Calculated properties

formula & symmetry & theory & result \\
\hline
Ca2PdIn3 & Pmm2 & r²SCAN & ε_2^inter(3 eV) 9.1; ε_2^inter(5 eV) 4.5 \\
Ti2CrPtN & P4/mmm & r²SCAN & ε_2^inter(3 eV) 17; ε_2^inter(5 eV) 10 \\
Au8Zn2Sn & C2/m & r²SCAN & ε_2^inter(3 eV) 7.4; ε_2^inter(5 eV) 4.7 \\
Te2Se & P63/mmc & r2SCAN+rVV10 & ε_2^inter(0.5 eV) 207; ε_2^inter(0.75 eV) 243; ε_2^inter(1 eV) 127; ε_2^inter(1.25 eV) 73; ε_2^inter(1.5 eV) 46; ε_2^inter(2 eV) 20 \\
Ba2ZrVS6 & Fm-3m & r²SCAN & ε_2^inter(3 eV) 8.7; ε_2^inter(5 eV) 4.9 \\
HfCrCo4 & F-43m & r²SCAN & ε_2^inter(3 eV) 15; ε_2^inter(5 eV) 8.0 \\
YPt2Zn4 & P42/mnm & r²SCAN & ε_2^inter(3 eV) 12; ε_2^inter(5 eV) 5.4 \\
MnCr2IrO8 & Cmmm & r2SCAN+U & ε_2^inter(0.5 eV) 15; ε_2^inter(0.75 eV) 6.1; ε_2^inter(1 eV) 5.9; ε_2^inter(1.25 eV) 9.8; ε_2^inter(1.5 eV) 8.0; ε_2^inter(2 eV) 6.2 \\
PdPt3As & Cmcm & r²SCAN & ε_2^inter(3 eV) 11; ε_2^inter(5 eV) 7.5 \\
YNbCo4B4 & P4/mmm & r²SCAN & ε_2^inter(3 eV) 14; ε_2^inter(5 eV) 9.0 \\
Sc6SiP2Te3 & C2/m & r²SCAN & ε_2^inter(3 eV) 9.9; ε_2^inter(5 eV) 8.6 \\
La2PtAuAl6 & P4mm & r²SCAN & ε_2^inter(0.5 eV) 36; ε_2^inter(0.75 eV) 49; ε_2^inter(1 eV) 33; ε_2^inter(1.25 eV) 28; ε_2^inter(1.5 eV) 31; ε_2^inter(2 eV) 21 \\
Rh5PdSn3 & P63/mcm & r²SCAN & ε_2^inter(0.5 eV) 66; ε_2^inter(0.75 eV) 37; ε_2^inter(1 eV) 38; ε_2^inter(1.25 eV) 31; ε_2^inter(1.5 eV) 27; ε_2^inter(2 eV) 19 \\
Sc6Ni5Sn & Cmmm & r²SCAN & ε_2^inter(3 eV) 12; ε_2^inter(5 eV) 9.8 \\
Mg4In5Bi & Pmmm & r²SCAN & ε_2^inter(3 eV) 6.2; ε_2^inter(5 eV) 1.3 \\
Y3Bi2Se & P-3m1 & r2SCAN+rVV10 & ε_2^inter(0.5 eV) 9.2; ε_2^inter(0.75 eV) 18; ε_2^inter(1 eV) 9.3; ε_2^inter(1.25 eV) 6.7; ε_2^inter(1.5 eV) 5.0; ε_2^inter(2 eV) 11 \\
La2Ni3CuGa4 & P-4m2 & r²SCAN & ε_2^inter(3 eV) 11; ε_2^inter(5 eV) 7.4 \\
Sc2ZrB6 & P6/mmm & r²SCAN & ε_2^inter(3 eV) 13; ε_2^inter(5 eV) 7.5 \\
PrBe13 & Fm-3c & r²SCAN & ε_2^inter(0.5 eV) 56; ε_2^inter(0.75 eV) 22; ε_2^inter(1 eV) 19; ε_2^inter(1.25 eV) 14; ε_2^inter(1.5 eV) 13; ε_2^inter(2 eV) 15 \\
Ag4Au5 & I4/mmm & r²SCAN & ε_2^inter(0.5 eV) 65; ε_2^inter(0.75 eV) 20; ε_2^inter(1 eV) 7.9; ε_2^inter(1.25 eV) 4.1; ε_2^inter(1.5 eV) 2.4; ε_2^inter(2 eV) 1.6 \\
RhAu2Bi8 & C2/m & r2SCAN+rVV10 & ε_2^inter(0.5 eV) 94; ε_2^inter(0.75 eV) 68; ε_2^inter(1 eV) 54; ε_2^inter(1.25 eV) 45; ε_2^inter(1.5 eV) 37; ε_2^inter(2 eV) 27 \\
SrPtSb & I41md & r2SCAN+rVV10 & ε_2^inter(3 eV) 8.3; ε_2^inter(5 eV) 6.3 \\
Ba2Sn2Sb2As & C2/m & r2SCAN+rVV10 & ε_2^inter(0.5 eV) 13; ε_2^inter(0.75 eV) 9.6; ε_2^inter(1 eV) 14; ε_2^inter(1.25 eV) 13; ε_2^inter(1.5 eV) 15; ε_2^inter(2 eV) 11 \\
Sr2Rh2Sb & C2/c & r²SCAN & ε_2^inter(3 eV) 8.7; ε_2^inter(5 eV) 5.1 \\
AgIn2Sn & P4/mmm & r²SCAN & ε_2^inter(3 eV) 5.4; ε_2^inter(5 eV) 1.5 \\
Nb3Mn & Immm & r²SCAN & ε_2^inter(3 eV) 17; ε_2^inter(5 eV) 14 \\
Pd3Zn3Al & R-3m & r²SCAN & ε_2^inter(0.5 eV) 141; ε_2^inter(0.75 eV) 108; ε_2^inter(1 eV) 38; ε_2^inter(1.25 eV) 23; ε_2^inter(1.5 eV) 15; ε_2^inter(2 eV) 7.3 \\
CaMgBi & I4/mmm & r2SCAN+rVV10 & ε_2^inter(0.5 eV) 0.24; ε_2^inter(0.75 eV) 0.73; ε_2^inter(1 eV) 7.1; ε_2^inter(1.25 eV) 12; ε_2^inter(1.5 eV) 11; ε_2^inter(2 eV) 15 \\
Sc6BSe5 & C2/m & r²SCAN & ε_2^inter(0.5 eV) 13; ε_2^inter(0.75 eV) 5.6; ε_2^inter(1 eV) 8.2; ε_2^inter(1.25 eV) 4.3; ε_2^inter(1.5 eV) 3.4; ε_2^inter(2 eV) 7.9 \\
Ti3WRh2 & P4/mmm & r²SCAN & ε_2^inter(0.5 eV) 59; ε_2^inter(0.75 eV) 60; ε_2^inter(1 eV) 45; ε_2^inter(1.25 eV) 43; ε_2^inter(1.5 eV) 40; ε_2^inter(2 eV) 24 \\
Fe3Rh4 & I4/mmm & r²SCAN & ε_2^inter(0.5 eV) 46; ε_2^inter(0.75 eV) 45; ε_2^inter(1 eV) 49; ε_2^inter(1.25 eV) 47; ε_2^inter(1.5 eV) 42; ε_2^inter(2 eV) 25 \\
La5NiAg4 & P4/mmm & r²SCAN & ε_2^inter(0.5 eV) 54; ε_2^inter(0.75 eV) 26; ε_2^inter(1 eV) 18; ε_2^inter(1.25 eV) 16; ε_2^inter(1.5 eV) 15; ε_2^inter(2 eV) 14 \\